Computed values

## Ba4As2I [R-3m, no. 166]
r²SCAN+rVV10 results
exfoliation energy: 33.9 meV/Å^2

## CaFePoO6 [P-31c, no. 163]
r²SCAN+U shifted to the HSE06 gap results
calculated absorption onset relative to the band gap: 0.13 eV
α_dir(589 nm): 4.7 per μm
ideal solar cell efficiency for a 0.5 μm thick absorber with direct absorption only: 16.6 %

## (100) Li2MgTiO4 surface [I-4m2, no. 119], 4.0 Å thick layer
r²SCAN+D3(BJ)-ATM results
surface ionisation energy: 5.96 eV

## Er2Pt [Pnma, no. 62]
DFT (r2SCAN) results
single-crystal elastic constant C44: 27.9 GPa
single-crystal elastic constant C55: 16.1 GPa
single-crystal elastic constant C66: 35.7 GPa

## C17H12Cl2N2O2S2 [P-1, no. 2]
r²SCAN+rVV10 results
ΔE_f: -0.08 eV/atom

## InGa4Sb2As3 [Imm2]
DFT (r2SCAN) results
remark: doubtful: the gap is so narrow that the bands may be crossed or inverted
calculated energy band gap: 0.07 eV

## Rb4Ce3ScS8 [R-3m, no. 166]
hybrid DFT (HSE06) results
calculated energy band gap: 2.76 eV

## ScPaTe4 [P2/m]
r²SCAN+rVV10 shifted to the HSE06 gap results
refractive index at 589 nm in a direction 4° from the a axis: 3.50
refractive index along the b axis at 589 nm: 4.34
refractive index at 589 nm nearly normal to the ab plane: 4.39

## SrZrO3/PbHfO3 heterojunction on PbHfO3(001)
a dielectric-dependent hybrid with spin–orbit coupling results
valence band offset of SrZrO3 with respect to PbHfO3: -1.219 eV
calculated E_g(SrZrO3): 5.925 eV
calculated E_g(PbHfO3): 3.484 eV

## monoclinic NbAs2(001)/orthorhombic AlTaO4(010) stack
r²SCAN+rVV10 results
minimum distance across the interface d_min: 2.06 Å
interface dipole potential: 0.60 eV

## MgCdBr4 [C2/m, no. 12]
hybrid DFT (HSE06) results
calculated energy band gap: 4.35 eV

## SrCuRuGe2 [I-4m2, no. 119]
MACE-MPA-0 (machine-learned potential) results
incompressibility: 65 GPa

## Fe2CuAl3 [P4/mmm, no. 123]
DFT (r2SCAN) results
first-neighbor distance r(Fe–Al): 2.46 Å
first-neighbor distance r(Cu–Al): 2.58 Å

## Ba2RuCdN [P4/mmm, no. 123], in the unit cell of Ba2RuZnN
hybrid DFT (HSE06) results
C33: 286.9 GPa
C44: 24.94 GPa
Poisson's ratio (Voigt–Reuss–Hill average): 0.293
isotropic aggregate V_P: 4.030 km/s
speed of sound (shear waves, polycrystal): 2.181 km/s
Debye temperature (elastic): 247.4 K

## AlGeO3 [P-31m, no. 162], missing Al atom
r²SCAN with HSE06 band edges results
trap level E_t − E_v (2-/3-): 2.96 eV
trap depth E_c − E_t (2-/3-): 2.07 eV

## Sc6WSb2 [P-62m]
MACE-MPA-0 (machine-learned potential) results
wavenumber of the lowest-lying optical phonon at the Brillouin zone centre (negative if imaginary): 72.90 cm⁻¹